DFT results

Within r²SCAN shifted to the HSE06 gap, the barium tin oxide Ba4Sn3O10 (No. 64) is found to have a real part of the refractive index for E ∥ a at 589 nm of 1.92, a refractive index along the b axis at 589 nm of 1.97 and a refractive index n in the crystallographic c direction at λ = 589 nm of 1.92. Within r²SCAN+rVV10 shifted to the HSE06 gap, the barium manganese sulfide Ba2MnS3 (No. 62) is found to have a real part of the refractive index for E ∥ a at 589 nm of 2.32, a refractive index along the b axis at 589 nm of 2.38 and a refractive index n in the crystallographic c direction at λ = 589 nm of 2.33. Within r²SCAN shifted to the HSE06 gap, the rubidium sodium chromium oxide Rb3NaCr2O8 (No. 164) is found to have an ordinary refractive index at 589 nm of 1.88 and a refractive index n in the crystallographic c direction at λ = 589 nm of 1.91. Within r²SCAN+rVV10 shifted to the HSE06 gap, Tl2ThAs2O6 (C2/m) is found to have a refractive index at 23° from [001] at a wavelength of 589 nm of 2.09, a refractive index along the b axis at 589 nm of 2.11 and a 589 nm refractive index along an indicatrix axis inclined at 13° to a of 2.15. Within r²SCAN shifted to the HSE06 gap, the rubidium lead oxide Rb4PbO3 (No. 61) is found to have a real part of the refractive index for E ∥ a at 589 nm of 2.00, a refractive index along the b axis at 589 nm of 2.00 and a refractive index n in the crystallographic c direction at λ = 589 nm of 1.97. C5H4MgN2O5 (P21) was studied in r²SCAN+rVV10 shifted to the HSE06 gap, where its refractive index along the b axis at 589 nm equals 1.57, its refractive index at 58° from [001] at a wavelength of 589 nm equals 1.78 and its 589 nm refractive index along an indicatrix axis inclined at 29° to a equals 1.88. Within r²SCAN+rVV10 shifted to the HSE06 gap, the gadolinium iodide GdI3 (No. 12) is found to have a refractive index along c* at a wavelength of 589 nm of 2.11, a real part of the refractive index for E ∥ a at 589 nm of 2.15 and a refractive index along the b axis at 589 nm of 2.15. Tl3TiSb3S8 (No. 166) was studied in r²SCAN+rVV10 shifted to the HSE06 gap, where its ordinary refractive index at 589 nm equals 2.96 and its refractive index n in the crystallographic c direction at λ = 589 nm equals 4.30. Np(PO4)F (No. 12) was studied in r²SCAN shifted to the HSE06 gap, where its principal refractive index at 589 nm (3° from b) equals 1.74, its refractive index at 4° from [001] at a wavelength of 589 nm equals 1.77 and its refractive index nearly perpendicular to (100) at a wavelength of 589 nm equals 1.78. Within r²SCAN shifted to the HSE06 gap, Na2CdO2 (P21/c) is found to have a refractive index along the b axis at 589 nm of 1.98, a 589 nm refractive index along an indicatrix axis inclined at 45° to a of 1.99 and a refractive index at 44° from [001] at a wavelength of 589 nm of 2.10. Within r²SCAN+U+rVV10 shifted to the HSE06 gap, the rubidium lithium iron bromide RbLiFe2Br8 (No. 12) is found to have a 589 nm refractive index along an indicatrix axis inclined at 27° to a of 1.97, a refractive index n for 589 nm light polarised nearly perpendicular to (010) of 1.99 and a refractive index at 37° from [001] at a wavelength of 589 nm of 2.01. the sodium titanium chloride Na3TiCl7 (No. 8) was studied in r²SCAN+rVV10 shifted to the HSE06 gap, where its refractive index at 23° from [001] at a wavelength of 589 nm equals 1.91, its refractive index along the b axis at 589 nm equals 1.97 and its 589 nm refractive index along an indicatrix axis inclined at 39° to a equals 2.08.